[r²SCANh] tetragonal Cu15KS32Sn8Zn8 [#81]: conventional cell volume = 1299 Å³, number of atoms in the cell = 64, volume per atom = 20.29 Å³
[PBE+U] monoclinic BaCoMn2O6 [#12]: conventional cell volume = 470.8 Å³, number of atoms in the cell = 40